Simulation summary

Within r²SCAN+SOC, electrons in AgZn2GaSe4 in Pm (remark: The undoped crystal's own electrons and holes change the coefficient by 10 μV/K or more up to 10¹⁸ per cm³ at 300 K, up to 10¹⁹ at 600 K and up to 10¹⁹ at 900 K, and the second set's often at heavier doping and lower temperature too. Those values hang on the gap, and on giving electrons and holes the same relaxation time. r2SCAN usually makes a gap too narrow. HSE06 gives these bands a gap of 0.53 eV) is found to have a Seebeck coefficient at 300 K and a carrier concentration of 1e+18 cm⁻³ of -84 μV K⁻¹, a Seebeck coefficient at 300 K and a carrier concentration of 1e+19 cm⁻³ of -74 μV K⁻¹ and a Seebeck coefficient at 300 K and a carrier concentration of 1e+20 cm⁻³ of -27 μV K⁻¹.
Al₂Zr₅Sc in Pbam, No. 55 was studied in DFT-r2SCAN, where its real part of the dielectric constant at a wavelength of 633 nm equals -3.4 and its dielectric loss factor ε″ at 633 nm wavelength equals 23.
Zr₂CS MAX phase(101̄0) surface in P6₃/mmc, No. 194 was studied in DFT-PBEsol, where its E_vac − EF equals 3.50 eV.
Mobile electrons in La₄N₂S₃ in Pnnm, No. 58 was studied in r²SCAN+SOC, where its Seebeck coefficient at 300 K and a carrier concentration of 1e+18 cm⁻³ equals -511 μV K⁻¹, its Seebeck coefficient at 300 K and a carrier concentration of 1e+19 cm⁻³ equals -315 μV K⁻¹, its Seebeck coefficient at 300 K and a carrier concentration of 1e+20 cm⁻³ equals -138 μV K⁻¹ and its Seebeck coefficient at 300 K and a carrier concentration of 1e+21 cm⁻³ equals -32 μV K⁻¹.
Fe₂TlLiI₈ in C2/m, No. 12 was studied in r²SCAN+U+rVV10, where its nearest-neighbour bond length d(Fe–I) equals 2.54 angstrom, its nearest-neighbour bond length d(Li–I) equals 2.91 angstrom and its nearest-neighbour bond length d(Tl–I) equals 3.47 angstrom.
Within DFT-r2SCAN, SnCuCe₃S₇ in P6₃, No. 173 is found to have a Ce atomic magnetic moment μ(Ce) of 0.99 μ_B.
Within SevenNet-l3i5 (machine-learned potential), MgHf2Ni4Al in P-3m1 (remark: without LO-TO splitting) is found to have a top zone-centre optical mode of 346 1/cm.
Within DFT-r2SCAN, IrYP in P2₁3, No. 198 is found to have a CIELAB lightness L* of 76, a redness (a*) of -1, a color parameter b* of -3 and a metric chroma C*ab of 3.
C16H16Au2Cl4CuN10 in C2/m was studied in r²SCAN+rVV10, where its ρ equals 2.45 g/cm3.
P63/mmc Re(0001) on R-3 CaMgC2O6(10-11) was studied in r²SCAN+rVV10 (remark: this method failed a lab check: work of separation), where its work of separation W_sep equals 0.521 J/m².
RuTlK₂Br₆ in P1̄, No. 2 was studied in r²SCAN+rVV10, where its effective mass mn* for electrons 18° away from [11̄1] equals 1.5 m_e, its effective mass mn* for electrons 20° away from [111̄] equals 2.1 m_e and its effective mass mn* for electrons 17° away from [11̄1̄] equals 11 m_e.
Within r²SCAN+rVV10, ZnPdCl6 in P-31c is found to have a me* of 5.00 m_e.